First-principles data

Q: What does hybrid DFT (HSE06) give for ZrMnIrGe (F-43m)?
A: The unit-cell volume (Z = 4) is 236.7 Å³.

Q: What does vdW-DF give for NaNCO (R3m)?
A: The unit-cell volume (hexagonal axes) is 178.3 Å³ and the number of formula units Z is 3.

Task: estimate the rVV10 result for Hf3InN (Pm-3m).
Answer: unit cell volume (Z = 1) 91.80 Å³

Q: What does rSCAN give for GaAl<sub>2</sub>P<sub>2</sub>As (P3m1)?
A: The volume of the conventional unit cell is 127.6 Å³ and the number of atoms in the cell is 6.

Task: estimate the rVV10 result for TaVSn<sub>2</sub>Se<sub>8</sub> (P-1).
Answer: unit cell volume (12 atoms) 300.3 Å³ and volume per atom 25.02 Å³

Q: What does DFT (r2SCAN) give for Mg<sub>3</sub>Sn(CO<sub>3</sub>)<sub>4</sub> (R32)?
A: The cell volume (hexagonal axes) is 626.4 Å³, the number of atoms in the cell is 60 and the volume per atom is 10.44 Å³.

Task: estimate the r2SCAN+U result for CoTiO3 (R-3).
Answer: conventional cell volume (hexagonal axes, 30 atoms) 310.5 Å³

Q: What does r2SCAN+rVV10 give for cinnabar-type HgO?
A: The cell volume is 96.24 Å³ and the number of atoms in the cell is 6.

Task: estimate the r2SCAN+U result for MnCl2 (Pnnm).
Answer: volume of the unit cell (Z = 2) 136.6 Å³

Task: estimate the DFT (r2SCAN) result for Na<sub>5</sub>AuO<sub>3</sub> (Ibam).
Answer: cell volume V 1054 Å³ and number of formula units Z 8

Task: estimate the DFT-PBEsol result for beta-NbNO.
Answer: unit cell volume (12 atoms) 126.7 Å³

Q: What does DFT-PBEsol give for CeCuSi (P6<sub>3</sub>/mmc)?
A: The unit cell volume is 114.4 Å³ and the number of formula units Z is 2.